compound, symmetry, method, total spin moment [μB/formula unit]
RbEuGdS3, P3m1, PBE, 0.00